Computed values

DFT-HSE06 predicts that Hf2MgN2S2 (space group R-3m, no. 166) has a theoretical E_g (direct) of 3.52 eV.
PBEsol+DMFT predicts that NaPdTl2F6 (space group I4/mmm) has a theoretical electronic band gap of 0.00 eV.
r2SCAN shifted to the HSE06 gap predicts that RbTlSnF6 (space group P-31c) has a long-wavelength refractive index of 1.56, an optical permittivity ε_opt of 2.43, a refractive index n (λ = 589 nm) of 1.58, a birefringence in the long-wavelength limit of 0.006, a birefringence at 589 nm of 0.012 and a V_d of 39.
QSGW with the vertex gives cesium cadmium gold sulfide (CsCdAuS2) (space group Cmme, no. 67) (r2SCAN+rVV10 optimized structure) a theoretical E_g (direct) of 4.27 eV.
r2SCAN+rVV10 gives cerium arsenide (Ce4As3) (space group I-43d, no. 220) a 5d-projected local density of states at the Fermi level per eV per cerium atom of 0.57, a 4f-projected local density of states at the Fermi level per eV per cerium atom of 0.22, a 4s-projected local density of states at the Fermi level per eV per arsenic atom of 0.006 and a 4p-projected local density of states at the Fermi level per eV per arsenic atom of 0.048.
r2SCAN+rVV10 predicts that BaAl3Br12 (space group R3c) has a net magnetization of 0.06 μB per atom.
DFT-r2SCAN predicts that HfLi4GeO6 (space group C2, no. 5) has a theoretical smallest direct gap including spin–orbit coupling (SOC) of 4.81 eV.
DFT-HSE06 gives SbB3O6 (space group C2, no. 5) a theoretical E_g (direct) of 5.85 eV, a theoretical E_g (with SOC) of 5.29 eV and a theoretical smallest direct gap including spin–orbit coupling (SOC) of 5.81 eV.
DFT-r2SCAN predicts that ω-Zr (space group P6/mmm, no. 191) has a percent a-axis strain at 1% volumetric strain of 0.34 and a percent change in lattice parameter c per 1% change in volume of 0.31.
r2SCAN+U predicts that Na2TlCrF8 (space group Cmmm) has a net magnetization of 0.00 μB per atom.
DFT-r2SCAN predicts that SrZnSn5 (space group Cc) has a crystallographic density D_x of 5.53 g/cm3 and a cohesive energy of 3.02 eV per atom.
DFT-r2SCAN gives rhodium copper boride (Rh4Cu2B3) (space group Amm2, no. 38) a free-carrier plasma frequency of 4.95 eV, a Fermi velocity v_F (rms) of 6.13 ×10⁵ m/s, an electrical resistivity times electron MFP of 12.7 ×10⁻¹⁶ Ω m², a minimum unscreened plasma frequency of 3.31 eV, a largest principal plasma frequency of 5.72 eV and a product of resistivity and electron mean free path along the most favourable axis of 9.36 ×10⁻¹⁶ Ω m².
DFT-r2SCAN gives Th2HfTaSb2 (space group P-4m2) a net magnetization of 0.00 μB per atom.
DFT-r2SCAN gives the Nd-Mn compound NdMn12 (space group I-4m2, no. 119) an average Nd Bader charge of 1.43 e and an average Mn Bader charge of -0.12 e.
r2SCAN+rVV10 gives the Li-Sr-Bi compound LiSrBi (space group Pnma, no. 62) (temperature: 600 K) a lattice contribution to the thermal conductivity along a within one grain of size 100 nm of 1.0 W/(m K), a single-grain lattice thermal conductivity κ_l (b axis, 100 nm grain) of 1.2 W/(m K) and a phonon thermal conductivity in the c direction inside one 100 nm grain of 0.78 W/(m K).
DFT-HSE06 gives manganese vanadium sulfide (MnVS4) (space group P2/m, no. 10) a theoretical electronic band gap of 0.00 eV.
DFT-PBEsol gives Eu2Zn7Al (space group P-4m2) (+1% uniaxial strain along [110]) an average strain perpendicular to the loading direction of -0.314 %.
DFT-r2SCAN predicts that zirconium phosphide (ZrP2) (space group P4/nmm, no. 129) has a principal EFG component V_zz at the Zr site of 2.02 ×10²¹ V/m², an asymmetry parameter of the electric field gradient at Zr of 0.00, a modulus of the zirconium nuclear quadrupole coupling e²Qq/h of 8.59 MHz and a highest pure quadrupole resonance frequency of zirconium of 2.58 MHz.
DFT-r2SCAN predicts that Mn2Fe3Al3 (space group Immm) has a largest local moment of 3.37 μ_B, a net magnetization of 0.00 T and a Fermi-level spin polarization magnitude of 0.00 %.
r2SCAN+rVV10 gives the (-111) surface of Cu2ZnGeTe2S2 (space group P1) (remark: may be polar) a surface energy σ of 0.59 J/m².
DFT-r2SCAN gives the Li-Pd compound Li4Pd3 (space group I4/mmm, no. 139) a number of electrons in occupied 4d states per Pd atom of 9.6 and an occupied Pd 4d band center relative to the Fermi level of -2.39 eV.
DFT-r2SCAN predicts that scandium aluminum nitride (ScAlN2) (space group Pmc21, no. 26) (temperature: 600 K) has a cubic anharmonicity of the forces at classical thermal amplitudes as a percentage of the harmonic term of 20, a four-phonon share of heat-carrying phonon scattering in per cent of 7 and a percentage of lattice thermal conductivity from wave-like tunnelling of 1.
DFT-r2SCAN gives Ti2AuC (space group Cmcm) a free-carrier plasma frequency of 3.25 eV, a Fermi velocity v_F (rms) of 2.87 ×10⁵ m/s, an electrical resistivity times electron MFP of 14.9 ×10⁻¹⁶ Ω m², a minimum unscreened plasma frequency of 2.36 eV, a largest principal plasma frequency of 3.87 eV and a product of resistivity and electron mean free path along the most favourable axis of 11.7 ×10⁻¹⁶ Ω m².
DFT-r2SCAN gives the Ag-Zn-Al compound Ag6Zn3Al2 (space group R-3m, no. 166) a number of electrons in occupied 4d states per Ag atom of 9.8, an occupied Ag 4d band center relative to the Fermi level of -5.35 eV, a number of electrons in occupied 3d states per Zn atom of 10, an occupied Zn 3d band center relative to the Fermi level of -7.78 eV, a number of electrons in occupied 3p states per Al atom of 2.4 and an occupied Al 3p band center relative to the Fermi level of -4.08 eV.